When Rh₄Si₄Y₃ in #71 is calculated with r2SCAN, the reflectivity for light of wavelength 450 nm is 43 %, the reflectivity for light of wavelength 550 nm is 51 %, the reflectivity for light of wavelength 633 nm is 60 % and the reflectivity for light of wavelength 650 nm is 60 %. We ran r2SCAN on Pd₂Si₂Sr in #139 and found that its reflectivity for light of wavelength 450 nm is 36 %, its reflectivity for light of wavelength 550 nm is 55 %, its reflectivity for light of wavelength 633 nm is 67 % and its reflectivity for light of wavelength 650 nm is 66 %. When H₃LiRh in #221 is calculated with r2SCAN, the reflectivity for light of wavelength 450 nm is 54 %, the reflectivity for light of wavelength 550 nm is 41 %, the reflectivity for light of wavelength 633 nm is 57 % and the reflectivity for light of wavelength 650 nm is 61 %. We ran r2SCAN on RhTa₃ in #123 and found that its reflectivity for light of wavelength 450 nm is 53 %, its reflectivity for light of wavelength 550 nm is 62 %, its reflectivity for light of wavelength 633 nm is 63 % and its reflectivity for light of wavelength 650 nm is 64 %. When CaGe₂Pt₅ in #71 is calculated with r2SCAN, the reflectivity for light of wavelength 450 nm is 56 %, the reflectivity for light of wavelength 550 nm is 55 %, the reflectivity for light of wavelength 633 nm is 55 % and the reflectivity for light of wavelength 650 nm is 56 %. When Ag₃Mg₄Pt₂ in #12 is calculated with r2SCAN, the reflectivity for light of wavelength 450 nm is 54 %, the reflectivity for light of wavelength 550 nm is 69 %, the reflectivity for light of wavelength 633 nm is 82 % and the reflectivity for light of wavelength 650 nm is 83 %. When BaCaCuSi₃ in #69 is calculated with r2SCAN, the reflectivity for light of wavelength 450 nm is 41 %, the reflectivity for light of wavelength 550 nm is 41 %, the reflectivity for light of wavelength 633 nm is 36 % and the reflectivity for light of wavelength 650 nm is 36 %. We ran r2SCAN on Au₅Zn₇ in #12 and found that its reflectivity for light of wavelength 450 nm is 68 %, its reflectivity for light of wavelength 550 nm is 71 %, its reflectivity for light of wavelength 633 nm is 78 % and its reflectivity for light of wavelength 650 nm is 78 %. When NiZn₈ in #139 is calculated with r2SCAN, the reflectivity for light of wavelength 450 nm is 64 %, the reflectivity for light of wavelength 550 nm is 71 %, the reflectivity for light of wavelength 633 nm is 74 % and the reflectivity for light of wavelength 650 nm is 76 %. When AsBa₂GaP in #59 is calculated with r2SCAN+rVV10, the reflectivity for light of wavelength 450 nm is 32 %, the reflectivity for light of wavelength 550 nm is 31 %, the reflectivity for light of wavelength 633 nm is 29 % and the reflectivity for light of wavelength 650 nm is 29 %. When Cu3Au-type HfRh₃ is calculated with r2SCAN, the reflectivity for light of wavelength 450 nm is 54 %, the reflectivity for light of wavelength 550 nm is 49 %, the reflectivity for light of wavelength 633 nm is 69 % and the reflectivity for light of wavelength 650 nm is 70 %. When ordered In₀.₁₂₅Ga₀.₇₅Al₀.₁₂₅ in #38 is calculated with r2SCAN, the reflectivity for light of wavelength 450 nm is 91 %, the reflectivity for light of wavelength 550 nm is 91 %, the reflectivity for light of wavelength 633 nm is 90 % and the reflectivity for light of wavelength 650 nm is 90 %. When BiS₂Ti in #156 is calculated with r2SCAN+rVV10, the reflectivity for light of wavelength 450 nm is 47 %, the reflectivity for light of wavelength 550 nm is 41 %, the reflectivity for light of wavelength 633 nm is 47 % and the reflectivity for light of wavelength 650 nm is 47 %. We ran r2SCAN on Ca₂GaIr₂Sn₃ in #8 and found that its reflectivity for light of wavelength 450 nm is 43 %, its reflectivity for light of wavelength 550 nm is 45 %, its reflectivity for light of wavelength 633 nm is 48 % and its reflectivity for light of wavelength 650 nm is 50 %. We ran r2SCAN on LaNiCuSi2 in I-4m2 and found that its reflectivity for light of wavelength 450 nm is 44 %, its reflectivity for light of wavelength 550 nm is 41 %, its reflectivity for light of wavelength 633 nm is 41 % and its reflectivity for light of wavelength 650 nm is 42 %. When Ge₂LaMgPd in #119 is calculated with r2SCAN, the reflectivity for light of wavelength 450 nm is 48 %, the reflectivity for light of wavelength 550 nm is 47 %, the reflectivity for light of wavelength 633 nm is 45 % and the reflectivity for light of wavelength 650 nm is 45 %. We ran r2SCAN on Ti2MnRh in P4/mmm and found that its reflectivity for light of wavelength 450 nm is 58 %, its reflectivity for light of wavelength 550 nm is 57 %, its reflectivity for light of wavelength 633 nm is 55 % and its reflectivity for light of wavelength 650 nm is 55 %. We ran r2SCAN on CuGa₅O₈ in #216 and found that its reflectivity for light of wavelength 450 nm is 11 %, its reflectivity for light of wavelength 550 nm is 10 %, its reflectivity for light of wavelength 633 nm is 9 % and its reflectivity for light of wavelength 650 nm is 9 %. We ran r2SCAN on YZrNi2P2 in P63/mmc and found that its reflectivity for light of wavelength 450 nm is 41 %, its reflectivity for light of wavelength 550 nm is 35 %, its reflectivity for light of wavelength 633 nm is 43 % and its reflectivity for light of wavelength 650 nm is 45 %. When TiMnCo2Rh2Al2 in P-4m2 is calculated with r2SCAN, the reflectivity for light of wavelength 450 nm is 54 %, the reflectivity for light of wavelength 550 nm is 52 %, the reflectivity for light of wavelength 633 nm is 52 % and the reflectivity for light of wavelength 650 nm is 52 %. We ran r2SCAN on LaRuAl5 in P4/mmm and found that its reflectivity for light of wavelength 450 nm is 50 %, its reflectivity for light of wavelength 550 nm is 47 %, its reflectivity for light of wavelength 633 nm is 48 % and its reflectivity for light of wavelength 650 nm is 49 %. We ran r2SCAN on rocksalt PZr and found that its reflectivity for light of wavelength 450 nm is 41 %, its reflectivity for light of wavelength 550 nm is 35 %, its reflectivity for light of wavelength 633 nm is 38 % and its reflectivity for light of wavelength 650 nm is 41 %. When Ga₂La₃Zn₃ in #63 is calculated with r2SCAN, the reflectivity for light of wavelength 450 nm is 58 %, the reflectivity for light of wavelength 550 nm is 59 %, the reflectivity for light of wavelength 633 nm is 57 % and the reflectivity for light of wavelength 650 nm is 57 %. When La4Sb2TeS in Imma is calculated with r2SCAN+rVV10, the reflectivity for light of wavelength 450 nm is 32 %, the reflectivity for light of wavelength 550 nm is 31 %, the reflectivity for light of wavelength 633 nm is 28 % and the reflectivity for light of wavelength 650 nm is 27 %. We ran r2SCAN on AlPd₂Zr in #123 and found that its reflectivity for light of wavelength 450 nm is 34 %, its reflectivity for light of wavelength 550 nm is 55 %, its reflectivity for light of wavelength 633 nm is 62 % and its reflectivity for light of wavelength 650 nm is 63 %. When Ga₃La₂Pd₄Sn in #115 is calculated with r2SCAN, the reflectivity for light of wavelength 450 nm is 41 %, the reflectivity for light of wavelength 550 nm is 60 %, the reflectivity for light of wavelength 633 nm is 69 % and the reflectivity for light of wavelength 650 nm is 69 %. When BaNi₂Zn₉ in #141 is calculated with r2SCAN, the reflectivity for light of wavelength 450 nm is 60 %, the reflectivity for light of wavelength 550 nm is 61 %, the reflectivity for light of wavelength 633 nm is 60 % and the reflectivity for light of wavelength 650 nm is 60 %. When AgRh₂Y₄ in #166 is calculated with r2SCAN, the reflectivity for light of wavelength 450 nm is 39 %, the reflectivity for light of wavelength 550 nm is 42 %, the reflectivity for light of wavelength 633 nm is 56 % and the reflectivity for light of wavelength 650 nm is 58 %. We ran r2SCAN on Ir₅SbSc₂ in #55 and found that its reflectivity for light of wavelength 450 nm is 59 %, its reflectivity for light of wavelength 550 nm is 59 %, its reflectivity for light of wavelength 633 nm is 57 % and its reflectivity for light of wavelength 650 nm is 56 %. We ran r2SCAN on IrLa₂Pt₃Si₄ in #115 and found that its reflectivity for light of wavelength 450 nm is 43 %, its reflectivity for light of wavelength 550 nm is 45 %, its reflectivity for light of wavelength 633 nm is 46 % and its reflectivity for light of wavelength 650 nm is 47 %. When CuGeIrRh in #216 is calculated with r2SCAN, the reflectivity for light of wavelength 450 nm is 49 %, the reflectivity for light of wavelength 550 nm is 52 %, the reflectivity for light of wavelength 633 nm is 57 % and the reflectivity for light of wavelength 650 nm is 57 %. When La₂Ru₂Sn in #15 is calculated with r2SCAN, the reflectivity for light of wavelength 450 nm is 56 %, the reflectivity for light of wavelength 550 nm is 53 %, the reflectivity for light of wavelength 633 nm is 56 % and the reflectivity for light of wavelength 650 nm is 57 %.